Computed values

## Ba3La4O9 (space group R3), electrons
HSE06 + SOC results
900 K Seebeck coefficient when doped to 1e+18 carriers per cubic centimeter: -562 μV K⁻¹
900 K Seebeck coefficient when doped to 1e+19 carriers per cubic centimeter: -365 μV K⁻¹
900 K Seebeck coefficient when doped to 1e+20 carriers per cubic centimeter: -177 μV K⁻¹
900 K Seebeck coefficient when doped to 1e+21 carriers per cubic centimeter: -20 μV K⁻¹

## Zn2GaTaN4 (space group Pmn21, #31)
DFT-r2SCAN results
elastic modulus c11: 295 GPa
elastic modulus c12: 129 GPa
elastic modulus c13: 116 GPa
elastic modulus c22: 268 GPa
elastic modulus c23: 112 GPa
elastic modulus c33: 279 GPa

## Co4Ni4Ir (space group I4/mmm)
DFT-r2SCAN results
net spin moment: 1.25 μB per atom

## MgGe2O5 (001) surface (space group P-1, #2), outermost layer half a plane of GeO2, subsurface O
DFT-r2SCAN results
calculated energy gap at the surface: 2.77 eV

## Al5As3S3 (space group Pmm2), As on S's site, site 2h at 0.5 0.34 0.27
r2SCAN with HSE06 band edges results
emission linewidth at 300 K for electron capture by the 0 charge state: 0.41 eV

## CaLaZn4 (space group Immm)
DFT-r2SCAN results
absorptive part of the interband relative permittivity at 0.5 eV: 104
absorptive part of the interband relative permittivity at 0.75 eV: 74
absorptive part of the interband relative permittivity at 1 eV: 50
absorptive part of the interband relative permittivity at 1.25 eV: 27
absorptive part of the interband relative permittivity at 1.5 eV: 16
absorptive part of the interband relative permittivity at 2 eV: 9.8

## CaPdIn4 (space group Cmcm, #63)
DFT-r2SCAN results
T_c (μ* = 0.10): 0.25 K
T_c (μ* = 0.16): 0.00 K

## Sr2AmSbO6 (space group P21/c, #14)
DFT-r2SCAN results
occupation n_5p per Sb atom: 1.1
mean energy of the filled antimony 5p states measured from the valence band edge: -6.33 eV
occupation n_2p per O atom: 5.1
mean energy of the filled oxygen 2p states measured from the valence band edge: -4.06 eV

## Ca2RhPd (space group P4/mmm, #123)
DFT-r2SCAN results
bare conduction-electron plasma energy E_p: 5.20 eV
minimum Drude plasma frequency over polarization directions: 4.81 eV
lowest plasmon energy: 9.87 eV
−ε′/ε″ (633 nm): 0.93
α_s (opaque sample): 33 %
luminous transmittance of a 10 nm thick film: 43 %

## NiSbS (space group P213)
DFT-r2SCAN results
Ni 3d contribution to N(E_F) in states per eV per Ni atom: 0.65
Sb 5s contribution to N(E_F) in states per eV per Sb atom: 0.084
Sb 5p contribution to N(E_F) in states per eV per Sb atom: 0.16
S 3p contribution to N(E_F) in states per eV per S atom: 0.26

## Zn(O2)F2 (space group P2/c, #13)
r2SCAN+rVV10 results
shear modulus of elasticity: 11.6 GPa
Young's modulus E: 30.3 GPa
Poisson's ratio (μ): 0.30
crystal density: 3.36 g/cm3
bulk modulus of elasticity: 19.8 GPa
universal elastic anisotropy (A_U): 7.2

## Mn2Al4Si5O18 (space group Cccm)
r2SCAN+U results
square root of the a-axis mean-square displacement of Mn at 298 K: 0.076 Å
u_rms(Mn) along b at 298 K: 0.073 Å
rms displacement of Mn along c at 298 K: 0.102 Å
square root of the a-axis mean-square displacement of Al at 298 K: 0.071 Å
u_rms(Al) along b at 298 K: 0.073 Å
rms displacement of Al along c at 298 K: 0.073 Å

## ZnSnP2 (space group P-4m2, #115)
r2SCAN shifted to the HSE06 gap results
calculated absorption edge offset above E_g: 0.13 eV
optical absorption edge at 10 μm⁻¹ (direct transitions only): 2.44 eV
direct absorption coefficient at 589 nm: 5.5 per μm
ideal solar conversion efficiency of a 0.5 micron thick PV cell without phonon-assisted absorption: 29.0 %

## Ta5Ge3 (space group I4/mcm, #140)
DFT-r2SCAN results
mean atoms-in-molecules (AIM) basin volume for Ta: 15.9 Å^3
mean atoms-in-molecules (AIM) basin volume for Ge: 17.6 Å^3

## Ba12MgAg5 (space group Immm, #71)
DFT-r2SCAN results
E above hull: 10 meV atom⁻¹
cohesive energy of the solid: 2.40 eV per atom
crystal density: 4.50 g/cm3

## InGaTe (space group P3m1), (11-20) surface, 8.3 Å film
DFT (LDA) results
DOS near E_F (about ±0.2 eV): 0.225 states/eV per atom